{"formula": "RbFeZnP2", "sg": "I-4m2", "xc": "r²SCAN", "magnetic moment [μB per formula unit]": 0.00}
{"formula": "monazite-type CePO4", "xc": "r²SCAN+D3", "magnetic moment [μB per formula unit]": 1.00}
{"formula": "Na2InNpSe4", "sg": "P2/m", "xc": "r²SCAN+rVV10", "magnetic moment per formula unit [μB]": 3.93}
{"formula": "cubic perovskite SrFeO3", "xc": "optB88-vdW", "total magnetic moment per formula unit [μB]": 3.44}
{"formula": "Al2C", "sg": "R-3m", "xc": "r²SCAN", "total magnetic moment [μB/formula unit]": 0.00}
{"formula": "zircon TbVO4", "xc": "GGA-PBEsol", "remark": "other calculations of this phase find no net moment", "magnetic moment [μB per formula unit]": 6.0}
{"formula": "trigonal La3LuZn3Ta2O14", "sg": "P321, No. 150", "xc": "HSE06", "magnetic moment [μB per formula unit]": 0.00}
{"formula": "δ-GaSe", "xc": "r²SCAN+D4", "M_tot [μB per formula unit]": 0.00}
{"formula": "hexagonal Ba3SrNb2O9", "sg": "P63/m, No. 176", "xc": "r²SCAN+rVV10", "net magnetic moment [μB per formula unit]": 0.00}
{"formula": "tetragonal SrLaNi2O4", "sg": "I4/mmm, No. 139", "xc": "r²SCAN", "remark": "the magnetic order is undecided", "net moment [μB/formula unit]": 0.00}
{"formula": "rhombohedral TiIrO3", "sg": "R3c, No. 161", "xc": "HSE06", "remark": "another spin order may be lower", "total magnetic moment [μB per formula unit]": 1.0}
{"formula": "rhombohedral CdInAsS", "sg": "R3m, No. 160", "xc": "vdW-DF-cx", "magnetic moment [μB/formula unit]": 0.00}
{"formula": "Mg2HfZrN4", "sg": "Imma", "xc": "r²SCAN", "total spin moment per formula unit [μB]": 0.00}
{"formula": "Mg2CrN3", "sg": "C2/c", "xc": "HSE06", "remark": "another spin order may be lower", "total spin moment per formula unit [μB]": 1.00}
{"formula": "hexagonal CaNi2Cu3", "sg": "P6/mmm, No. 191", "xc": "r²SCAN", "net moment [μB/formula unit]": 0.00}
{"formula": "orthorhombic Zn2GaTaN4", "sg": "Pbca, No. 61", "xc": "r²SCAN", "total spin moment [μB/formula unit]": 0.00}
{"formula": "CaGa10O16", "sg": "R3m", "xc": "r²SCAN", "net magnetic moment [μB/formula unit]": 0.00}
{"formula": "rhombohedral BaEuF4", "sg": "R-3m, No. 166", "xc": "r²SCAN", "remark": "the magnetic order is undecided", "total magnetic moment [μB per formula unit]": 7.00}
{"formula": "trigonal Hf2Rh3Cd", "sg": "P-3m1, No. 164", "xc": "r²SCAN", "total magnetic moment [μB/formula unit]": 0.00}
{"formula": "monoclinic CaIrF6·2H2O", "sg": "P21/c, No. 14", "xc": "r²SCAN", "magnetic moment [μB per formula unit]": 0.00}
{"formula": "orthorhombic CaBePu2N4", "sg": "Cmcm, No. 63", "xc": "r²SCAN", "total magnetic moment [μB per formula unit]": 8.0}
{"formula": "tetragonal Co2PdNi", "sg": "I-4m2, No. 119", "xc": "GGA-PBEsol", "remark": "another spin order may be lower", "total magnetic moment per formula unit [μB]": 4.53}
{"formula": "hexagonal FeSi", "sg": "P6/mmm, No. 191", "xc": "r²SCAN", "magnetic moment [μB per formula unit]": 0.00}
{"formula": "rhombohedral FrLaS2", "sg": "R3m, No. 160", "xc": "r²SCAN+rVV10", "total spin moment per formula unit [μB]": 0.00}